DFT results

Al8 Cu6 Ni1 in Pm-3m / r2SCAN / net moment 0.00 μB/atom
La6Pd6P17 in I-43m / r2SCAN / electrons per atom (filled shells, P 3p) 3.5 / band centre from the Fermi level (filled shells, P 3p) -4.10 eV